Computed values

formula	symmetry	theory	result
Hf2GeSi3	C2, #5	PBE	conventional cell volume 199.8 Å³; number of atoms in the cell 12; volume per atom 16.65 Å³
InZr4N3	P63/mmc, #194	r2SCAN	volume of the conventional unit cell 235.4 Å³; number of atoms in the cell 16
CsK2BiF6	R3, #146	PET-MAD-S 1.6 (machine-learned potential)	conventional cell volume (hexagonal axes, Z = 3) 654.5 Å³
Cs2Te (caesium telluride)	Fm-3m, #225	GAM	unit cell volume (12 atoms) 772.0 Å³